DFT (r2SCAN) run on In5Sb in Amm2 finished: electric field gradient (EFG) Vzz at antimony nuclei = 5.78 ×10²¹ V/m², asymmetry parameter η of the Sb EFG tensor = 0.34, magnitude of the Sb quadrupole coupling constant = 75.9 MHz, highest-frequency Sb NQR line = 22.3 MHz